Calculated properties

tetragonal CuPd6W [P4/mmm] was studied in r²SCAN, where its plasma frequency equals 3.15 eV, its rms Fermi velocity equals 3.43 ×10⁵ m/s, its resistivity times mean free path equals 20.3 ×10⁻¹⁶ Ω m², its lowest plasma frequency equals 1.89 eV, its highest plasma frequency equals 3.62 eV and its resistivity times mean free path along best axis equals 16.2 ×10⁻¹⁶ Ω m².
CaMg8Ag4 [I4/mmm] was studied in r²SCAN, where its plasma frequency equals 5.10 eV, its rms Fermi velocity equals 7.17 ×10⁵ m/s, its resistivity times mean free path equals 15.1 ×10⁻¹⁶ Ω m², its lowest plasma frequency equals 4.97 eV, its highest plasma frequency equals 5.16 eV and its resistivity times mean free path along best axis equals 15.0 ×10⁻¹⁶ Ω m².
Within r²SCAN, tetragonal PdCoSc2 [P4/mmm] is found to have a plasma frequency of 4.62 eV, a rms Fermi velocity of 5.39 ×10⁵ m/s, a resistivity times mean free path of 12.9 ×10⁻¹⁶ Ω m², a lowest plasma frequency of 4.25 eV, a highest plasma frequency of 5.28 eV and a resistivity times mean free path along best axis of 10.2 ×10⁻¹⁶ Ω m².
Hf4TiZn5 [P4/mmm] was studied in r²SCAN, where its plasma frequency equals 2.20 eV, its rms Fermi velocity equals 3.66 ×10⁵ m/s, its resistivity times mean free path equals 39.3 ×10⁻¹⁶ Ω m², its lowest plasma frequency equals 2.09 eV, its highest plasma frequency equals 2.26 eV and its resistivity times mean free path along best axis equals 38.6 ×10⁻¹⁶ Ω m².
Within r²SCAN, cubic PdCoV6 [Pm-3] is found to have a plasma frequency of 2.89 eV, a rms Fermi velocity of 2.16 ×10⁵ m/s, a resistivity times mean free path of 14.8 ×10⁻¹⁶ Ω m² and a spin polarisation of current of -33 %.
Within r²SCAN, LaPtAg [Pnma] is found to have a plasma frequency of 3.18 eV, a rms Fermi velocity of 4.51 ×10⁵ m/s, a resistivity times mean free path of 23.4 ×10⁻¹⁶ Ω m², a lowest plasma frequency of 2.75 eV, a highest plasma frequency of 3.63 eV and a resistivity times mean free path along best axis of 18.0 ×10⁻¹⁶ Ω m².
Within r²SCAN+rVV10, monoclinic Nb4CuSe8 [C2/m] is found to have a plasma frequency of 2.10 eV, a rms Fermi velocity of 2.77 ×10⁵ m/s, a resistivity times mean free path of 32.2 ×10⁻¹⁶ Ω m², a lowest plasma frequency of 0.89 eV, a highest plasma frequency of 3.03 eV and a resistivity times mean free path along best axis of 15.6 ×10⁻¹⁶ Ω m².
tetragonal RuCrO4 [I41md] was studied in r²SCAN+U, where its plasma frequency equals 0.39 eV, its rms Fermi velocity equals 1.10 ×10⁵ m/s, its resistivity times mean free path equals 382 ×10⁻¹⁶ Ω m², its lowest plasma frequency equals 0.35 eV, its highest plasma frequency equals 0.41 eV and its resistivity times mean free path along best axis equals 347 ×10⁻¹⁶ Ω m².
CoAuTe4 [C2/m] was studied in r²SCAN+rVV10, where its plasma frequency equals 3.81 eV, its rms Fermi velocity equals 6.20 ×10⁵ m/s, its resistivity times mean free path equals 23.4 ×10⁻¹⁶ Ω m², its lowest plasma frequency equals 2.08 eV, its highest plasma frequency equals 4.49 eV and its resistivity times mean free path along best axis equals 17.8 ×10⁻¹⁶ Ω m².
Within r²SCAN, Ca2Ag3InSn4 [P-4m2] is found to have a plasma frequency of 4.28 eV, a rms Fermi velocity of 8.83 ×10⁵ m/s, a resistivity times mean free path of 25.7 ×10⁻¹⁶ Ω m², a lowest plasma frequency of 1.57 eV, a highest plasma frequency of 5.12 eV and a resistivity times mean free path along best axis of 18.2 ×10⁻¹⁶ Ω m².
orthorhombic AuLa2Sb [Cmcm] was studied in r²SCAN+rVV10, where its plasma frequency equals 2.65 eV, its rms Fermi velocity equals 3.73 ×10⁵ m/s, its resistivity times mean free path equals 28.7 ×10⁻¹⁶ Ω m², its lowest plasma frequency equals 1.16 eV, its highest plasma frequency equals 3.18 eV and its resistivity times mean free path along best axis equals 20.4 ×10⁻¹⁶ Ω m².
tetragonal SnRuSc [P4/nmm] was studied in r²SCAN, where its plasma frequency equals 3.58 eV, its rms Fermi velocity equals 4.07 ×10⁵ m/s, its resistivity times mean free path equals 16.5 ×10⁻¹⁶ Ω m², its lowest plasma frequency equals 2.66 eV, its highest plasma frequency equals 3.96 eV and its resistivity times mean free path along best axis equals 13.5 ×10⁻¹⁶ Ω m².
monoclinic Zn3Pt4Ti2 [C2/m] was studied in r²SCAN, where its plasma frequency equals 3.34 eV, its rms Fermi velocity equals 4.00 ×10⁵ m/s, its resistivity times mean free path equals 19.2 ×10⁻¹⁶ Ω m², its lowest plasma frequency equals 2.41 eV, its highest plasma frequency equals 4.11 eV and its resistivity times mean free path along best axis equals 13.1 ×10⁻¹⁶ Ω m².
hexagonal PdMnAs [P-62m] was studied in r²SCAN, where its plasma frequency equals 3.38 eV, its rms Fermi velocity equals 5.00 ×10⁵ m/s, its resistivity times mean free path equals 23.5 ×10⁻¹⁶ Ω m², its lowest plasma frequency equals 3.00 eV, its highest plasma frequency equals 4.02 eV and its resistivity times mean free path along best axis equals 16.6 ×10⁻¹⁶ Ω m².
Within r²SCAN, tetragonal MnW3Ta4 [P4/mmm] is found to have a plasma frequency of 6.19 eV, a rms Fermi velocity of 6.93 ×10⁵ m/s, a resistivity times mean free path of 9.76 ×10⁻¹⁶ Ω m², a lowest plasma frequency of 4.94 eV, a highest plasma frequency of 6.73 eV and a resistivity times mean free path along best axis of 8.25 ×10⁻¹⁶ Ω m².
Within r²SCAN, tetragonal AlAu4Mg5 [P4/mmm] is found to have a plasma frequency of 7.65 eV, a rms Fermi velocity of 11.6 ×10⁵ m/s, a resistivity times mean free path of 10.2 ×10⁻¹⁶ Ω m², a lowest plasma frequency of 7.32 eV, a highest plasma frequency of 7.82 eV and a resistivity times mean free path along best axis of 9.91 ×10⁻¹⁶ Ω m².
TaPt12Sn3 [P4/mmm] was studied in r²SCAN, where its plasma frequency equals 2.22 eV, its rms Fermi velocity equals 3.89 ×10⁵ m/s, its resistivity times mean free path equals 41.1 ×10⁻¹⁶ Ω m², its lowest plasma frequency equals 1.63 eV, its highest plasma frequency equals 2.46 eV and its resistivity times mean free path along best axis equals 33.3 ×10⁻¹⁶ Ω m².
Within r²SCAN, orthorhombic Sn3Au2Ag [Pnma] is found to have a plasma frequency of 4.71 eV, a rms Fermi velocity of 7.55 ×10⁵ m/s, a resistivity times mean free path of 17.8 ×10⁻¹⁶ Ω m², a lowest plasma frequency of 4.06 eV, a highest plasma frequency of 5.74 eV and a resistivity times mean free path along best axis of 12.6 ×10⁻¹⁶ Ω m².
Ti3As2 [Pnma] was studied in r²SCAN, where its plasma frequency equals 1.64 eV, its rms Fermi velocity equals 1.89 ×10⁵ m/s, its resistivity times mean free path equals 38.9 ×10⁻¹⁶ Ω m², its lowest plasma frequency equals 1.50 eV, its highest plasma frequency equals 1.86 eV and its resistivity times mean free path along best axis equals 33.6 ×10⁻¹⁶ Ω m².
Within r²SCAN, ErIrGe [Pnma] is found to have a plasma frequency of 2.64 eV, a rms Fermi velocity of 4.06 ×10⁵ m/s, a resistivity times mean free path of 30.5 ×10⁻¹⁶ Ω m², a lowest plasma frequency of 2.11 eV, a highest plasma frequency of 2.91 eV and a resistivity times mean free path along best axis of 23.5 ×10⁻¹⁶ Ω m².
rhombohedral Zn8CuMg3 [R3m] was studied in r²SCAN, where its plasma frequency equals 5.97 eV, its rms Fermi velocity equals 9.73 ×10⁵ m/s, its resistivity times mean free path equals 14.2 ×10⁻¹⁶ Ω m², its lowest plasma frequency equals 5.93 eV, its highest plasma frequency equals 6.04 eV and its resistivity times mean free path along best axis equals 13.8 ×10⁻¹⁶ Ω m².
Within r²SCAN, tetragonal AuRuNb2 [P4/mmm] is found to have a plasma frequency of 5.61 eV, a rms Fermi velocity of 4.79 ×10⁵ m/s, a resistivity times mean free path of 8.26 ×10⁻¹⁶ Ω m², a lowest plasma frequency of 4.13 eV, a highest plasma frequency of 6.22 eV and a resistivity times mean free path along best axis of 6.67 ×10⁻¹⁶ Ω m².
Within r²SCAN, tetragonal SnTiSc2N [P4/mmm] is found to have a plasma frequency of 2.04 eV, a rms Fermi velocity of 2.51 ×10⁵ m/s, a resistivity times mean free path of 34.1 ×10⁻¹⁶ Ω m², a lowest plasma frequency of 1.94 eV, a highest plasma frequency of 2.23 eV and a resistivity times mean free path along best axis of 30.1 ×10⁻¹⁶ Ω m².
CaYRh6B4 [Pmmm] was studied in r²SCAN, where its plasma frequency equals 3.66 eV, its rms Fermi velocity equals 4.24 ×10⁵ m/s, its resistivity times mean free path equals 17.6 ×10⁻¹⁶ Ω m², its lowest plasma frequency equals 3.01 eV, its highest plasma frequency equals 4.46 eV and its resistivity times mean free path along best axis equals 12.2 ×10⁻¹⁶ Ω m².